DFT results

compound  symmetry  case  theory  remark  result
orthorhombic Fe₂Sr₃O₅  Cmmm  -  r2SCAN meta-GGA  -  AFM ordering temperature (TN) 246 K; MFA critical temperature Tc 497 K; asymptotic Curie temperature -401 K; width of the magnon spectrum 69 meV; maximum spin wave speed c_max 31 km/s
amorphous W₀.₂₅O₀.₇₅  -  -  r2SCAN+rVV10  a learned potential made the glass  density 5.28 g/cm³
orthorhombic FeCuRb₂Se₄  Fddd  -  r2SCAN+rVV10  -  4p orbital population per Rb atom (occupied states) 6.0; EF-referenced center of mass of the occupied Rb 4p partial DOS -10.73 eV; 3d orbital population per Cu atom (occupied states) 9.6; EF-referenced center of mass of the occupied Cu 3d partial DOS -2.68 eV; 3d orbital population per Fe atom (occupied states) 6.4; EF-referenced center of mass of the occupied Fe 3d partial DOS -3.63 eV
V6Mn5Ir  Immm  -  r2SCAN meta-GGA  -  elastic stiffness C11 234 GPa; elastic stiffness C12 63.4 GPa; elastic stiffness C13 43.4 GPa; elastic stiffness C22 216 GPa; elastic stiffness C23 63.3 GPa; elastic stiffness C33 228 GPa
tetragonal AlGaCu₂Te₄  I4̄  F_Te center  r2SCAN+rVV10 with HSE06 band edges  -  transition level ε(+/0) measured from the VBM 0.62 eV; transition level ε(+/0) measured down from the CBM 0.97 eV; transition level ε(0/-) measured from the VBM 0.66 eV; transition level ε(0/-) measured down from the CBM 0.92 eV
BaRhIn3  Cmmm  -  r2SCAN meta-GGA  -  barium electric field gradient (Vzz) -9.26 ×10²¹ V/m²; Ba quadrupolar asymmetry parameter ηQ 0.05; absolute value of eQV_zz/h at the barium nucleus 52.8 MHz; highest nuclear quadrupole resonance frequency of barium 26.4 MHz; rhodium electric field gradient (Vzz) -2.99 ×10²¹ V/m²; Rh quadrupolar asymmetry parameter ηQ 0.47
triclinic Mn₅Si₄O₁₄  P1̄  -  r2SCAN+U  -  3d orbital population per Mn atom (occupied states) 5.1; band center ε_3d − E_VBM of occupied Mn states -3.08 eV; 3p orbital population per Si atom (occupied states) 0.9; band center ε_3p − E_VBM of occupied Si states -5.58 eV; 2p orbital population per O atom (occupied states) 5.2; band center ε_2p − E_VBM of occupied O states -4.05 eV
amorphous As31Ge24Se37Te8  -  -  r2SCAN+rVV10  a learned potential made the glass  density 4.66 g/cm³
Ag₂SeO₄ (001) [Fddd]/Ba₂BiSbO₆ (101̄1) [R3̄] stack  -  -  r2SCAN+rVV10  -  separation work 0.93 J/m2; closest atomic contact across the interface 2.19 Å; interface dipole potential step ΔV 2.45 eV
AlTa₃C₂ MAX phase  -  -  r2SCAN + spin-orbit coupling  The undoped crystal's own electrons and holes change the coefficient by 10 μV/K or more up to 10²⁰ per cm³ at 300 K, up to 10²¹ at 600 K and up to 10²¹ at 900 K, and the second set's often at heavier doping and lower temperature too. Those values, of which some even have their sign reversed, hang on the overlap, and on giving electrons and holes the same relaxation time. r2SCAN can close a real gap. HSE06 gives these bands no gap  a-axis electrical conductivity per relaxation time σ/τ of the undoped material at 300 K 35 ×10¹⁸ per Ω m s; a-axis electrical conductivity per relaxation time σ/τ of the undoped material at 600 K 45 ×10¹⁸ per Ω m s; a-axis electrical conductivity per relaxation time σ/τ of the undoped material at 900 K 59 ×10¹⁸ per Ω m s
SrZrₓHf₁₋ₓO₃ (x = 0.625)  Pnma  randomly mixed alloy  HSE06 hybrid DFT  -  computed band gap 5.58 eV
CuRu2(P2O7)2  P-1  -  r2SCAN meta-GGA  -  Cu-projected mean phonon frequency 127 cm⁻¹; Ru-projected mean phonon frequency 257 cm⁻¹; P-projected mean phonon frequency 623 cm⁻¹; O-projected mean phonon frequency 526 cm⁻¹